DFT results

With PBE, we obtain for Ta3NbV2N6 (space group P-6) a cell volume V of 130.1 Å³, a number of formula units Z of 1 and a volume per atom of 10.84 Å³. With r2SCAN, we obtain for rock-salt SnAs (space group Fm-3m) a cell volume V of 189.7 Å³, a number of formula units Z of 4 and a volume per atom of 23.71 Å³. With r2SCAN, we obtain for MgHg3ZnS5 (space group R3m) a cell volume V (hexagonal axes) of 720.2 Å³, a number of formula units Z of 3 and a volume per atom of 24.01 Å³. With PBE0, we obtain for Mg3SOSe (space group Cc) a cell volume V of 463.4 Å³ and a number of formula units Z of 4. Calculations on GaVO4 (space group Fd-3m) with PBEsol yield a cell volume V (Z = 8) of 551.3 Å³ and a volume per atom of 11.48 Å³. Calculations on TlNaBi2Ti4O12 (space group Amm2) with r2SCAN yield a cell volume V (40 atoms) of 531.1 Å³ and a volume per atom of 13.28 Å³. With LDA, we obtain for In3AlO6 (space group R3) a cell volume V (hexagonal axes, 30 atoms) of 340.2 Å³. Calculations on rock-salt SnTe (space group Fm-3m) with LDA yield a cell volume V of 240.5 Å³ and a number of formula units Z of 4. With r2SCAN, we obtain for Cu2CdSiS4 (space group I-42m) a cell volume V of 305.4 Å³, a number of atoms in the cell of 16 and a volume per atom of 19.09 Å³. Calculations on rock-salt GeS (space group Fm-3m) with PBE yield a cell volume V (8 atoms) of 161.1 Å³. Calculations on CrP2 (space group P-6m2) with PBEsol yield a cell volume V (3 atoms) of 41.83 Å³. Calculations on Ba3SrSi8O8N8 (space group P1) with r2SCAN yield a cell volume V of 378.6 Å³ and a number of formula units Z of 1.